First-principles data

Within HISS, Al2CrTa3C2 (P3m1) is found to have a cell volume V (8 atoms) of 106.1 Å³ and a volume per atom of 13.26 Å³.
Within r2SCAN, PdRh6Cr5 (Immm) is found to have a cell volume V of 328.8 Å³, a number of formula units Z of 2 and a volume per atom of 13.70 Å³.
AlTa4C3 (P6_3/mmc) was studied in CHGNet 0.3.0 (machine-learned potential), where its cell volume V (Z = 2) equals 205.6 Å³.
NaC6Sb3 (P-3m1) was studied in r2SCAN, where its cell volume V equals 349.4 Å³ and its number of formula units Z equals 2.
Within PBEsol, BeHg3Te2S2 (Cmm2) is found to have a cell volume V of 420.6 Å³ and a number of formula units Z of 2.
NpCl4 (I4_1/amd) was studied in r2SCAN+U, where its cell volume V (Z = 4) equals 527.6 Å³ and its volume per atom equals 26.38 Å³.
PdCoTi2 (Cmmm) was studied in r2SCAN, where its cell volume V equals 112.5 Å³ and its number of formula units Z equals 2.
Within SevenNet-0 (machine-learned potential), Ru5Nb2Ta2Ti (P4/mmm) is found to have a cell volume V of 158.7 Å³ and a number of formula units Z of 1.
Within MACE-MPA-0 (machine-learned potential), Ga2NAs (P3m1) is found to have a cell volume V (4 atoms) of 69.25 Å³.
Cu2BaGe2 (I4/mmm) was studied in r2SCAN, where its cell volume V (10 atoms) equals 200.8 Å³.
Within r2SCAN, InZr2TiN5 (Cm) is found to have a cell volume V of 2081 Å³, a number of atoms in the cell of 144 and a volume per atom of 14.45 Å³.
CuBaO2 (P4/mmm) was studied in r2SCAN+U, where its cell volume V equals 60.56 Å³, its number of atoms in the cell equals 4 and its volume per atom equals 15.14 Å³.